Computed values

InGeTe$_2$ (R-3m)
functional: rev-vdW-DF2
conventional cell volume (hexagonal axes): 354.5 Å³
number of formula units Z: 3

Bi$_8$Se$_9$ (R-3m)
functional: rVV10
unit cell volume (hexagonal axes): 1570 Å³
number of formula units Z: 3
volume per atom: 30.78 Å³